Formula  Space group  Theory  Result
Nb4VMn5  P4/mmm  r2SCAN  EFG tensor eigenvalue V_zz for V 0.10 ×10²¹ V/m²; (V_xx − V_yy)/V_zz at the V site 0.00; absolute value of eQV_zz/h at the vanadium nucleus 0.132 MHz; highest V NQR frequency 0.028 MHz
KNaPaI6  P-31c  r²SCAN+rVV10  EFG tensor eigenvalue V_zz for K 0.046 ×10²¹ V/m²; (V_xx − V_yy)/V_zz at the K site 0.00; absolute value of eQV_zz/h at the potassium nucleus 0.067 MHz; highest K NQR frequency 0.034 MHz; EFG tensor eigenvalue V_zz for Na 0.021 ×10²¹ V/m²; (V_xx − V_yy)/V_zz at the Na site 0.00